We ran SCAN on LiVOsSi (lithium vanadium osmium silicide) (F-43m, cubic) and found that its unit-cell volume is 197.0 Å³ and its number of atoms in the cell is 16. When ScPd6Ga2 intermetallic (C2/m, monoclinic) is calculated with GGA-PBEsol, the unit cell volume (Z = 2) is 269.7 Å³ and the volume per atom is 14.99 Å³. When Mg2Cd2TeSe3 (C2, monoclinic) is calculated with MACE-MPA-0 (machine-learned potential), the volume of the conventional unit cell is 483.2 Å³, the number of formula units Z is 2 and the volume per atom is 30.20 Å³. We ran SevenNet-0 (machine-learned potential) on Sr2YRuO6 (P4/mmm) and found that its conventional cell volume (10 atoms) is 147.2 Å³. We ran DFT-LDA on PCl2Br (P1, triclinic) and found that its unit-cell volume (Z = 1) is 107.1 Å³. We ran PET-OMat-S (machine-learned potential) on KAgCl2 (P-3m1) and found that its unit cell volume is 106.6 Å³ and its number of formula units Z is 1. When 1T-niobium diselenide is calculated with r²SCAN+D3(BJ), the volume of the unit cell (Z = 1) is 65.53 Å³. We ran r²SCAN on CoVO4 (cobalt vanadium oxide) (P4/nmm, tetragonal) and found that its unit cell volume (Z = 2) is 129.2 Å³ and its volume per atom is 10.77 Å³.